DFT results

Crystal & Symmetry & Functional & Remark & Total magnetic moment per formula unit [μB] \\
\hline
Ti4W6O25 & Cmc21, No. 36 & r²SCAN+U & - & 0.00 \\
LiCa2AlSi2 & Pmc21, No. 26 & r2SCAN & - & 0.00 \\
Mg3WO6 & R-3, No. 148 & r²SCAN+U & - & 0.00 \\
Ta5Ru3 & Cmmm, No. 65 & r2SCAN & - & 0.00 \\
Li2NbN2 & P63/mmc, No. 194 & r2SCAN & the magnetic order is undecided & 0.00 \\
TlPuBr5 & C2/c, No. 15 & r²SCAN+U & - & 0.00 \\
LiBa3Os2O9 & P63/mmc, No. 194 & r2SCAN & - & 3.0 \\
Ti3GeO8 & C222, No. 21 & r²SCANh & - & 0.00 \\